According to MACE-MPA-0 (machine-learned potential), AgAlSnTe4 (space group I-4, no. 82) has a lowest optical phonon at the zone centre (negative if imaginary) of 39.66 cm⁻¹. At the r2SCAN+D4 level, LiSTl (space group P3m1, no. 156) shows a lowest optical phonon at the zone centre (negative if imaginary) of 103.3 cm⁻¹, a mean electronic relative permittivity of 6.224, a long-wavelength refractive index (mean over directions) of 2.495 and a birefringence (extraordinary less ordinary index) of 0.025. At the PET-OMat-S (machine-learned potential) level, C5Hf2Si3 (space group Imm2, no. 44) shows a lowest optical phonon at the zone centre (negative if imaginary) of 99.85 cm⁻¹. At the HISS level, AlNb2Sc (space group P4/mmm, no. 123) shows a lowest optical phonon at the zone centre (negative if imaginary) of 175.2 cm⁻¹. According to PET-MAD-S 1.6 (machine-learned potential), Zn2Hg2SeTe3 (space group P3m1) (-0.8% biaxial strain in the (10-10) plane) has a lowest optical phonon at the zone centre (negative if imaginary) of 22.29 cm⁻¹. According to DFT-HSE06, Co3CuNbTa (space group R3m, no. 160) (biaxially strained by +3% in the (0001) plane) has a lowest optical phonon at the zone centre (negative if imaginary) of -54.40 cm⁻¹. At the EAM (force field) level, Au3Ti (space group P4/mmm, no. 123) shows a lowest optical phonon at the zone centre (negative if imaginary) of 54.29 cm⁻¹. At the AM05 level, AuSn2Sb (space group R-3m) (+3% biaxial strain in the (0001) plane) shows a lowest optical phonon at the zone centre (negative if imaginary) of 61.85 cm⁻¹. According to DFT-PBEsol, CN2Ti6Zr3 (space group C2/m, no. 12) (+2.4% equibiaxial strain in (001), other strain components zero) has a lowest optical phonon at the zone centre (negative if imaginary) of 112.8 cm⁻¹. According to DFT (LDA), Ca2SnGeSe4 (space group P2/m) has a lowest optical phonon at the zone centre (negative if imaginary) of 41.90 cm⁻¹. According to HSEsol, HfO4Pt (space group I41md, no. 109) has a lowest optical phonon at the zone centre (negative if imaginary) of 92.18 cm⁻¹. According to DFT-HSE06, CuSi (space group Immm, no. 71) (pressure: 2.5 GPa) has a lowest optical phonon at the zone centre (negative if imaginary) of 74.48 cm⁻¹. According to DFT-r2SCAN, Sn2Ge3S2Te3 (space group Cm) (+1% uniaxial strain along [100], other dimensions held) has a lowest optical phonon at the zone centre (negative if imaginary) of 34.29 cm⁻¹. At the DFT-r2SCAN level, niggliite (PtSn) (biaxially strained by +1.5% in the (0001) plane) shows a lowest optical phonon at the zone centre (negative if imaginary) of 64.97 cm⁻¹. At the DFT-PBEsol level, Ga2LaYZn2 (space group P-3m1, no. 164) shows a lowest optical phonon at the zone centre (negative if imaginary) of -71.32 cm⁻¹. According to DFT-r2SCAN, HfO8SiZr2 (space group P-42m, no. 111) (cell parameters taken from HfZr2TiO8) has a lowest optical phonon at the zone centre (negative if imaginary) of 78.79 cm⁻¹, a mean electronic relative permittivity of 4.606, a long-wavelength refractive index (mean over directions) of 2.146 and a birefringence (extraordinary less ordinary index) of -0.009.